First-principles data

Within r²SCAN, BaSrTe2O8 [P-3m1] is found to have an enthalpy of formation of -1.84 eV/atom.

Electron carriers in Sr2CaP2 [Cmc2_1, orthorhombic] was studied in r²SCAN+SOC, where its 600 K Seebeck coefficient when doped to 1e+18 carriers per cubic centimeter equals -511 μV K⁻¹, its 600 K Seebeck coefficient when doped to 1e+19 carriers per cubic centimeter equals -316 μV K⁻¹, its 600 K Seebeck coefficient when doped to 1e+20 carriers per cubic centimeter equals -150 μV K⁻¹ and its 600 K Seebeck coefficient when doped to 1e+21 carriers per cubic centimeter equals -79 μV K⁻¹.